crystal & symmetry & system & method & acceptor ionization energy [eV] & energy separation between the deepest defect level and the nearest band edge [eV] \\
\hline
TeSe & P1 & interstitial O & r²SCAN+rVV10, against HSE06's band edges & 0.95 & 0.06 \\